* Ag2Al3Zn2 [C2/m, No. 12]: r²SCAN L* 90, CIELAB a* -1, color parameter b* -1, colour coordinate C* (CIELAB) 2
* Ca4HfN8Nb3 [R-3m, No. 166]: r²SCAN L* 56, CIELAB a* -11, color parameter b* -10, colour coordinate C* (CIELAB) 15
* Ba5Rh [Pmma, No. 51]: r²SCAN EFG tensor eigenvalue Vzz for Rh 3.67 ×10²¹ V/m², Rh quadrupolar asymmetry parameter ηQ 0.47
* Ag5Al2Sr [Immm, No. 71]: r²SCAN modulus of rigidity (G) 20.6 GPa, E 56.1 GPa, lateral contraction ratio ν 0.36, mass density 6.87 g/cm3, inverse volume compressibility 64.8 GPa, universal anisotropic index 0.74
* Pt3Ta [Pmmn, No. 59]: r²SCAN C_abs/V of a small sphere in water (400–700 nm) 7.5 μm²/μm³, C_abs/V of a small sphere in water (700–1350 nm) 3.8 μm²/μm³
* IrSSb [Pbca, No. 61], nitrogen incorporated on the sulfur sublattice (NS), in the growth that favours it most: r²SCAN with HSE06 band edges ΔEf(q = +1) with the Fermi energy at the VBM 2.96 eV, ΔEf(q = 0) with the Fermi energy at the VBM 3.52 eV, ΔEf(q = -1) with the Fermi energy at the VBM 4.18 eV
* BaLaGa4 [Immm]: r²SCAN elastic stiffness constant C44 40.7 GPa, elastic stiffness constant C55 36.6 GPa, elastic stiffness constant C66 43.1 GPa
* BiCrO9Se3 [P212121, No. 19]: r²SCAN+U EFG tensor eigenvalue Vzz for Bi -28.4 ×10²¹ V/m², Bi quadrupolar asymmetry parameter ηQ 0.41, absolute value of the nuclear quadrupole coupling constant of bismuth 290 MHz, max. NQR freq. (Bi) 47.7 MHz, EFG tensor eigenvalue Vzz for Cr -2.06 ×10²¹ V/m², Cr quadrupolar asymmetry parameter ηQ 0.39
* Bi2O5Ti [Cmc21, No. 36]: r²SCAN frequency of the strongest IR mode 664 1/cm, highest infrared intensity among the vibrational modes 1397 km/mol, sum of IR intensities 10383 km/mol, largest ωLO among the polar modes 872 1/cm
* CaMgO2 [R-3m, No. 166], -2.4% biaxial strain in the (0001) plane, other dimensions held: EV93 orientationally averaged electronic relative permittivity εr,∞ 3.480, directionally averaged long-wavelength refractive index 1.865, optical birefringence (extraordinary minus ordinary) 0.011
* YIn2Sn [P4/mmm], (111) surface: r²SCAN+rVV10 work function 4.01 eV
* Al3In2IrSc3 [P-62m, No. 189]: r²SCAN indium 5p occupation number per atom 2.6, occupied In 5p band center relative to the Fermi level -2.32 eV, aluminum 3p occupation number per atom 2.3, occupied Al 3p band center relative to the Fermi level -3.26 eV
* RbS6TaU [P312, No. 149]: r²SCAN+rVV10 distance to the convex hull 97 meV/atom, E_coh per atom 5.00 eV/atom, mass density 4.37 g/cm3, E_form (SOC) -1.282 eV/atom
* N4Y3Zr2 [C2/m, No. 12]: r²SCAN magnetic moment per atom 0.00 μB/atom
* La3Sb5Ti [P63/mcm, No. 193]: WC (remark: doubtful: the k-mesh, or the interpolation on it, may be too coarse) density of electronic states g(E) within roughly 0.4 eV on either side of the Fermi level 0.441 states/eV per atom
* C16H11N3 [P-1, No. 2]: r²SCAN+rVV10 hole effective mass at 19° from the a axis 2.3 m_0, mh* at 19° from [1−10] 5.2 m_0, hole eff. mass (11° from ab-plane normal) 21 m_0
* Gd2MoO6 [I-42m]: PET-OMat-S (machine-learned potential) bulk elastic modulus 113 GPa
* Cs2Zn2AsP [P-6m2], 1 + 1 superlattice: GGA-PBEsol effective mass of electrons 0.33 m_0
* ordered CaSe0.2S0.8 [C2/m, No. 12], missing selenium atom (VSe): r²SCAN with HSE06 band edges (remark: further charges may be stable) ZPL (e⁻ capture at q = +2) 1.66 eV, Franck–Condon relaxation energy on electron trapping by the +2 charge state 0.54 eV, average vibrational quantum for electron capture by a centre of charge +2 28 meV, HR factor S, lower limit (e⁻ capture, charge state +2) 19.6, classical electron capture barrier for charge state +2 0.57 eV, Eem (radiative e⁻ capture, initial charge +2) 1.11 eV
* HgLiPS4 [I-4, No. 82]: r²SCAN energy offset between the first and second valence bands 0.42 eV
* O8SSc2Se2Zr4 [P3m1, No. 156]: r²SCAN+rVV10 mass density 5.33 g/cm3, energy above the convex hull of competing phases 54 meV/atom, E_coh per atom 6.98 eV/atom
* BrHILa [R3m, No. 160], at 0.5 GPa: HSE06+D3 theoretical lowest direct band-gap energy E_dir 4.454 eV
* C2InSnV4 [P-6m2, No. 187]: LDA heat of formation -0.44 eV/atom
* CrO6ScSr3 [R-3c, No. 167], at 600 K: r²SCAN+U median vg (heat carriers, highest-κ direction) 3.1 km s⁻¹, median lifetime of heat-carrying phonons along the direction of highest thermal conductivity 1.3 ps
* B6Ba2CaO12 [R-3, No. 148], mobile electrons: HSE06 + spin-orbit coupling thermoelectric power at 900 K and a carrier density of 1e+18 cm⁻³ -564 μV K⁻¹, thermoelectric power at 900 K and a carrier density of 1e+19 cm⁻³ -367 μV K⁻¹, thermoelectric power at 900 K and a carrier density of 1e+20 cm⁻³ -181 μV K⁻¹
* Al3MnNi2 [P-3m1, No. 164]: r²SCAN bulk elastic modulus 142 GPa
* Ca2MgIn6 [P-3m1]: r²SCAN C_abs/V of a small sphere in water (400–700 nm) 12 μm²/μm³, C_abs/V of a small sphere in water (700–1350 nm) 3.7 μm²/μm³
* N2W [P6422, No. 181]: r²SCAN heat of formation -0.30 eV/atom
* LaAuGe [P63/mmc]: r²SCAN theoretical VBM–CBM gap 0.00 eV
* CoSiTa4 [I422, No. 97]: HSE03+SOC theoretical VBM–CBM gap 0.00 eV
* Ca3Lu4O9 [R3, No. 146], p-type carriers: r²SCAN + spin-orbit coupling (remark: The holes are so heavy that they may hop rather than move in bands, which the calculation assumes) thermoelectric power at 600 K and a carrier density of 1e+18 cm⁻³ 780 μV K⁻¹, thermoelectric power at 600 K and a carrier density of 1e+19 cm⁻³ 582 μV K⁻¹, thermoelectric power at 600 K and a carrier density of 1e+20 cm⁻³ 384 μV K⁻¹, thermoelectric power at 600 K and a carrier density of 1e+21 cm⁻³ 190 μV K⁻¹
* Ti3SiC2(0001)/4H-SiC(0001) contact with La replacing Ti at the interface, 3.05×10¹⁴ per cm²: HSE06 (remark: a lone dopant may differ; an idealized interface; the same calculation in r2SCAN failed its lab check on Si and Ge) interfacial segregation energy relative to bulk Ti3SiC2 0.46 eV, electron Schottky barrier height shift, doped minus undoped 0.53 eV